Calculations on Ge1 Mg1 Na2 O4 (space group No. 13) with r²SCAN+U yield a unit cell volume (16 atoms) of 163.4 Å³.
Calculations on AlNbO4 (space group P-4m2) with SevenNet-0 (machine-learned potential) yield a unit cell volume of 60.31 Å³ and a number of atoms in the cell of 6.
With DFT-r2SCAN, we obtain for Ca1 Fe1 In3 O4 (space group No. 160) a unit cell volume (hexagonal axes, 54 atoms) of 983.9 Å³.
With PET-OMAD-S (machine-learned potential), we obtain for potassium hydrogen sulfide (KHS) (space group No. 26) a unit cell volume (Z = 4) of 364.5 Å³ and a volume per atom of 30.38 Å³.
Calculations on tungsten (W) (space group No. 229) with PW91 yield a unit cell volume of 32.24 Å³ and a number of atoms in the cell of 2.
Calculations on Mn1 N5 Zr3 (space group No. 14) with DFT-r2SCAN yield a unit cell volume of 423.7 Å³ and a number of atoms in the cell of 36.
Calculations on Cr1 Nb1 Ru1 Se6 (space group No. 160) with r²SCAN+rVV10 yield a unit cell volume (hexagonal axes) of 1720 Å³ and a number of atoms in the cell of 81.
Calculations on Bi1 Cs1 Ge1 (space group No. 186) with PET-OMat-S (machine-learned potential) yield a unit cell volume of 242.9 Å³ and a number of atoms in the cell of 6.
With DFT-PBEsol, we obtain for Bi1 Cu1 (space group No. 225) a unit cell volume of 168.5 Å³ and a number of atoms in the cell of 8.
Calculations on Cr1 F4 Mn1 (space group No. 14) with r²SCAN+U yield a unit cell volume of 156.7 Å³ and a number of formula units Z of 2.
Calculations on Cu1 Fe1 O5 Rh2 (space group No. 36) with r²SCAN+U+rVV10 yield a unit cell volume of 372.6 Å³, a number of atoms in the cell of 36 and a volume per atom of 10.35 Å³.
Calculations on Tm(OH)3 (space group Cc) with optB86b-vdW yield a unit cell volume (Z = 4) of 259.6 Å³.
Calculations on Ba4 Cl4 I1 Sb1 (space group No. 8) with PET-OMAD-S+D3(BJ) (machine-learned potential) yield a unit cell volume of 712.2 Å³, a number of atoms in the cell of 20 and a volume per atom of 35.61 Å³.
Calculations on Au1 Sb1 Te2 (space group No. 160) with DFT-PBEsol yield a unit cell volume (hexagonal axes, 12 atoms) of 316.7 Å³ and a volume per atom of 26.39 Å³.
With DFT-r2SCAN, we obtain for F2 O12 Sr3 Ta4 (space group No. 166) a unit cell volume (hexagonal axes, 63 atoms) of 883.9 Å³ and a volume per atom of 14.03 Å³.
Calculations on LaIrH6 (space group R-3m) with DFT-r2SCAN yield a unit cell volume (hexagonal axes, 24 atoms) of 225.1 Å³ and a volume per atom of 9.380 Å³.
Calculations on Mn6 O1 (space group No. 162) with CHGNet 0.3.0 (machine-learned potential) (remark: doubtful: it relaxed to a cell whose proportions differ from the given one's by over 8%) yield a unit cell volume of 71.97 Å³ and a number of formula units Z of 1.
With DFT-PBE, we obtain for Bi1 Cl1 O2 Pb1 (space group No. 63) a unit cell volume (20 atoms) of 418.8 Å³ and a volume per atom of 20.94 Å³.
Calculations on C₁₀H₁₆N₄Se₃ (space group No. 4) with r²SCAN+rVV10 yield a unit cell volume (Z = 2) of 678.5 Å³.
Calculations on K2Mn(SO4)2·2H2O (space group P-1) with r²SCAN+D4 yield a unit cell volume (38 atoms) of 441.6 Å³ and a volume per atom of 11.62 Å³.
Calculations on 1T-titanium disulfide (space group No. 164) with GFN1-xTB (tight binding) (remark: doubtful: it relaxed to a cell whose proportions differ from the given one's by over 8%) yield a unit cell volume (3 atoms) of 51.94 Å³.
With DFT-HSE06, we obtain for LiCd3Ti4Al4Ga4 (space group Fmm2) a unit cell volume (Z = 4) of 1049 Å³.
With DFT-PBEsol, we obtain for Ni3 Si1 Zr2 (space group No. 194) a unit cell volume (12 atoms) of 165.1 Å³.
Calculations on Sr-122 (SrFe₂As₂) (space group No. 139) with vdW-DF3-opt2 yield a unit cell volume of 182.4 Å³ and a number of atoms in the cell of 10.
With DFT-r2SCAN, we obtain for rock-salt hafnium nitride a unit cell volume (Z = 4) of 91.81 Å³ and a volume per atom of 11.48 Å³.
With DFT-PBEsol, we obtain for Cd1 Mn4 O8 Zn1 (space group No. 22) a unit cell volume of 627.8 Å³ and a number of formula units Z of 4.
With DFT-PBEsol, we obtain for Al1 As1 Ga1 In3 P4 (space group No. 8) a unit cell volume of 473.6 Å³, a number of formula units Z of 2 and a volume per atom of 23.68 Å³.
Calculations on O8 Pa3 Tl1 (space group No. 166) with r²SCAN+rVV10 yield a unit cell volume (hexagonal axes) of 537.5 Å³ and a number of atoms in the cell of 36.
Calculations on Co2 La6 Pd1 (space group No. 163) with DFT-r2SCAN yield a unit cell volume of 593.7 Å³, a number of atoms in the cell of 18 and a volume per atom of 32.98 Å³.
With HSE06+D3, we obtain for Te2Se (space group R3m) a unit cell volume (hexagonal axes, 9 atoms) of 276.5 Å³.
Calculations on C₅H₁₃Cl₃N₂Zn (space group No. 4) with HSE06+D3 yield a unit cell volume (Z = 2) of 520.5 Å³ and a volume per atom of 10.84 Å³.
With r²SCAN+rVV10, we obtain for Br6 Ga1 Rb1 Zr1 (space group No. 163) a unit cell volume of 657.7 Å³ and a number of formula units Z of 2.